Computed values

DFT-HSE06 run on monoclinic lanthanum gallium silicide La4Ga3Si5 (Cm), on the lattice of Sc4Ga3Si5 finished: electronic density of states near the Fermi level (within about 0.4 eV) = 0.449 states/eV per atom
AM05 run on VWB4 (Pmma) finished: electronic density of states near the Fermi level (within about 0.4 eV) = 0.456 states/eV per atom
OFR2 run on hexagonal Mg6ZnIn2 intermetallic (P-62m) finished: electronic density of states near the Fermi level (within about 0.4 eV) = 0.391 states/eV per atom
r2SCAN+SOC run on hexagonal barium gallium silicide Ba2Ga3Si (P-6m2), Al incorporated on the Si sublattice (Al_Si), 1 in 4 finished: electronic density of states near the Fermi level (within about 0.4 eV) = 0.486 states/eV per atom
DFT-r2SCAN run on SnC2Si13 (P-42m) finished: electronic density of states near the Fermi level (within about 0.4 eV) = 0.100 states/eV per atom, modulus of rigidity (Hill average) = 74.35 GPa, VRH Young's modulus = 180.9 GPa, elastic tensor component C11 = 185.1 GPa, elastic tensor component C12 = 68.68 GPa, elastic tensor component C13 = 68.15 GPa
r2SCAN+SOC run on tetragonal V3PdCu intermetallic (I4mm), neutral Cu vacancy defect (Va_Cu), 25-atom cell finished: electronic density of states near the Fermi level (within about 0.4 eV) = 0.897 states/eV per atom
AM05 run on MgSnIn4S8 (R3m), Pb substituting for In (6-fold site), 1 in 8 finished: electronic density of states near the Fermi level (within about 0.4 eV) = 0.158 states/eV per atom
BEEF-vdW run on monoclinic FeCoPd4Ni10 intermetallic (C2/m) finished: electronic density of states near the Fermi level (within about 0.4 eV) = 1.223 states/eV per atom, near-E_F spin polarization = -57.68 %, maximum atom-resolved spin moment = 2.745 Bohr magnetons